Crystal & Space group & System & Theory & Remark & Result & experiment \\
\hline
Ti2MnIr2PdAl2 & P-4m2 & +0.8% biaxial strain in the (001) plane & MACE-MPA-0 (machine-learned potential) & - & V/N 14.3 Å³ per atom & - \\
C$_{16}$H$_{13}$AuCl$_{4}$N$_{2}$ & Pc, no. 7 & - & r2SCAN+rVV10 & - & Bader partial charge averaged over N sites -1.36 e; Bader partial charge averaged over H sites 0.13 e; Bader partial charge averaged over Au sites 0.85 e; Bader partial charge averaged over C sites 0.12 e; Bader partial charge averaged over Cl sites -0.43 e & - \\
Fe1 Ga1 Ti2 & P4/mmm, no. 123 & - & r²SCAN & - & volume-specific absorption cross-section σ$_{abs}$/V of a small sphere in H₂O (400–700 nm) 11 μm²/μm³; volume-specific absorption cross-section σ$_{abs}$/V of a small sphere in H₂O (700–1350 nm) 4.5 μm²/μm³ & - \\
shandite Rh$_{3}$Sn$_{2}$S$_{2}$ & - & - & r²SCAN & - & mean Bader atomic volume of rhodium 16.5 Å^3; mean Bader atomic volume of tin 18.6 Å^3; mean Bader atomic volume of sulfur 18.9 Å^3 & - \\
Cu1 Y3(100) & Pnma, no. 62 & - & r²SCAN & - & surface energy σ 1.10 J m-2 & - \\
Cu1 O4 P1 Tl1 & C2/c, no. 15 & absolute temperature 600 K & r²SCAN & - & single-grain lattice thermal conductivity κ$_{l}$ (a axis, 100 nm grain) 0.68 W/mK; κ$_{L}$ along b in a single 100 nm grain 0.99 W/mK; single-grain lattice thermal conductivity κ$_{l}$ (c axis, 100 nm grain) 0.53 W/mK & - \\
cubic dicalcium stannide & - & uniaxial strain ε = +1% along [001] & TM & - & V/N 35.3 Å³ per atom & - \\
Al1 Ga4 Zn1 & C2/c, no. 15 & - & r²SCAN & - & Drude plasma energy ħΩ_p 8.98 eV; Fermi velocity v$_{F}$ (rms) 12.3 ×10⁵ m/s; figure of merit ρ$_{0λ}$ 7.92 ×10⁻¹⁶ Ω m²; minimum plasma frequency 8.31 eV; largest principal plasma frequency 9.45 eV; electrical resistivity times electron mean free path (ρ·λ) for transport along the best axis 7.12 ×10⁻¹⁶ Ω m² & - \\
Ni3 Pt1 Si8 & Pm-3m, no. 221 & - & r²SCAN & - & mass per unit volume 5.982 g/cc; mean NN distance 2.359 angstrom; unit-cell parameter a 5.489 angstrom; average distance between Ni and its 8 nearest neighbours 2.349 angstrom; average distance between Pt and its 8 nearest neighbours 2.465 angstrom & - \\
Cs2 F6 Li2 Zn1 & R-3m, no. 166 & - & r²SCAN & - & electron DOS mass m$_{de}$ 0.53 m0; conduction-band effective DOS at 300 K 9.8e+18 per cm³; CB1–CB2 separation 2.04 eV; effective mass of holes 18 m0; hole DOS effective mass 31 m0; effective density of states in the valence band at 300 K 4.3e+21 per cm³ & - \\
Ba1 S4 Tl1 V1 & P2$_{1}$/m, no. 11 & - & r2SCAN+rVV10 & - & electron m* (∥ b) 1.2 m0; electron m* at 14° relative to [10−1] 1.7 m0; electron m* at 3° relative to [101] 4.1 m0 & - \\
Ir1 Na1 S2 & R-3m, no. 166 & neutral missing Na atom, supercell size: 28 atoms, reference: pure elements & PET-OMat-S (machine-learned potential) & - & formation energy 1.40 eV & - \\
Co1 Fe1 P4 & P2/m, no. 10 & - & r²SCAN & - & Bader partial charge averaged over Fe sites 0.37 e; Bader partial charge averaged over Co sites 0.27 e; Bader partial charge averaged over P sites -0.16 e & - \\
Cu3 K3 P2 & R-3m, no. 166 & - & r2SCAN+D4 & - & lowest zone-center optical phonon frequency (negative if imaginary) 83.68 cm⁻¹; mean electronic dielectric constant ε$_{∞}$ 6.896; long-wavelength refractive index n$_{∞}$ averaged over polarisation directions 2.626 & - \\
amorphous Si92Al8 oxide & - & - & r2SCAN with HSE06's shift & a learned potential made the glass & theoretical optical band gap (Tauc) 7.589 eV; refractive index at 633 nm 1.466 & - \\
Co1 Sn2 Y8 & C2/m, no. 12 & - & r²SCAN & - & Fermi-level DOS including spin-orbit effects 0.53 per eV per atom & - \\
Ag1 Co4 Ga1 Se8 & F-43m, no. 216 & - & HSE06 & - & theoretical minimum direct band gap 1.44 eV & - \\
In1 Pd1 Pt2 & P4/mmm, no. 123 & - & r²SCAN & - & Fermi-level DOS including spin-orbit effects 0.78 per eV per atom & - \\
Fe2 Gd2 I1 & P6$_{3}$/mmc, no. 194 & - & PBEsol & - & mass per unit volume 8.19 g/cc; E$_{compound}$ − E$_{competing}$ phases -79 meV/atom; total density of states (TDOS) at E$_{F}$ 0.38 per eV per atom & - \\
TlAg2SrF8 & P2/m & - & r²SCAN & - & theoretical band gap 0.00 eV & - \\
moganite (silica) & - & missing O atom, 8f site at (0.21, 0.43, 0.69), most favorable growth conditions for the defect & r2SCAN with HSE06 band edges & further charges may be stable & formation energy in the 0 charge state with the Fermi level at the valence band maximum 1.14 eV & - \\
SrTiO$_{3}$/GaN insulator-semiconductor interface & - & - & r2SCAN with hybrid band edges & a learned potential made the glass & valence band offset ΔE$_{v}$ (positive if lower in SrTiO$_{3}$) 0.818 eV & the interface of GaN with SrTiO3: valence band offset = 0.1 eV (GaN's edge is the higher, MBE film, XPS) \\
MoP2 & Cmc21 & -1% biaxial strain in the (100) plane & PBEsol & without LO-TO splitting & highest phonon wavenumber at q = 0 (without LO–TO splitting) 545 cm⁻¹ & - \\
Ir2CuSn & Fm-3m & - & PET-OMat-S (machine-learned potential) & - & lowest zone-center optical phonon frequency (negative if imaginary) 117.0 cm⁻¹ & - \\
Al1 Fe1 Nb1 Ru1 & F-43m, no. 216 & - & HSE06 & - & theoretical band gap 0.77 eV & - \\
Ag4 In4 S5 Se3 & P1, no. 1 & - & MS1 & doubtful: it includes the strain energy of another functional's geometry & heat of formation -0.41 eV atom⁻¹ & - \\
thallium dihydrogen phosphate & P2$_{1}$/c, no. 14 & conduction electrons & HSE06+SOC & - & (S²σ/τ)_max at T = 300 K 8.9 ×10¹⁰ W/(m K² s); (S²σ/τ)_max at T = 600 K 18 ×10¹⁰ W/(m K² s); (S²σ/τ)_max at T = 900 K 27 ×10¹⁰ W/(m K² s) & - \\
Pd2 Ru5 & R-3m, no. 166 & - & r²SCAN & - & heat of formation 0.05 eV atom⁻¹ & - \\
Ag1 Al1 Cd1 S3 & Cm, no. 8 & - & PBEsol & without LO-TO splitting & highest phonon wavenumber at q = 0 (without LO–TO splitting) 468 cm⁻¹ & - \\
Au2 Sb4 Sr3 Zn2 & P-3m1, no. 164 & - & r2SCAN+rVV10 & - & solar-weighted absorptance of an optically thick sample 59 %; luminous transmittance T$_{lum}$ for a 10 nm thin film 19 %; hyperbolic bandwidth 0.00 eV; average interband ε₂ between 800 and 2500 nm 4.6 & - \\
Ag1 Nb3 O8 & C2/c, no. 15 & - & TM & doubtful: it includes the strain energy of another functional's geometry & heat of formation -2.39 eV atom⁻¹ & - \\
F6 O4 Pb1 Zr3 & Fm-3m, no. 225 & - & r²SCAN & - & convex hull distance ΔE$_{hull}$ 0.0 meV/atom; cohesive energy of the solid 6.26 eV atom⁻¹; mass per unit volume 6.67 g/cc; heat of formation with spin-orbit effects included -3.626 eV atom⁻¹ & - \\